Q: What does r2SCAN meta-GGA give for B2Ru5SbSc2 in P4/mbm, No. 127?
A: The absorption of a small sphere in water (400 to 700 nm) is 9.8 μm²/μm³ and the absorption of a small sphere in water (700 to 1350 nm) is 7.2 μm²/μm³.

Task: estimate the r2SCAN+rVV10 result for In3Se2Te2 in C2/m, No. 12.
Answer: elastic constant (C46) 5.1 GPa

Task: estimate the r2SCAN meta-GGA result for BaGeB2S6 in P1.
Answer: distance to the next valence band 0.15 eV

Task: estimate the r2SCAN meta-GGA result for Ti2AlN in P63/mmc.
Answer: rms displacement along one axis at 298 K (Ti) 0.055 Å, rms displacement along one axis at 298 K (Al) 0.077 Å and rms displacement along one axis at 298 K (N) 0.060 Å